Simulation summary

orthorhombic Sr₆Au₅Sb (Immm) was studied in r²SCAN, where its nearest neighbours (Sr–Au) equals 3.25 Å and its nearest neighbours (Sr–Sb) equals 3.35 Å.